Calculated properties

- Nb$_{2}$Ru$_{5}$GaSi$_{2}$ in P4/mbm, No. 127: r2SCAN meta-GGA density of electronic states at ε$_{F}$ 0.29 per eV per atom
- beta-lutetium disilicate, +1.5% biaxial strain parallel to (100): r2SCAN meta-GGA ε(0) 9